DFT results

[r²SCAN+rVV10, against HSE06's band edges] MgBeSn2As4 [I-4], Ag on Mg's site: acceptor transition level relative to the valence band maximum = 0.40 eV, min(E_T − E_V, E_C − E_T) for the deepest defect level = 0.40 eV
[r²SCAN, against HSE06's band edges] orthorhombic Y2TiO5, interstitial krypton atom: acceptor transition level relative to the valence band maximum = 4.43 eV, min(E_T − E_V, E_C − E_T) for the deepest defect level = 0.76 eV
[r²SCAN+rVV10, against HSE06's band edges] CsInTe2 [C2/c], Zn on In's site: acceptor transition level relative to the valence band maximum = 0.83 eV, min(E_T − E_V, E_C − E_T) for the deepest defect level = 0.83 eV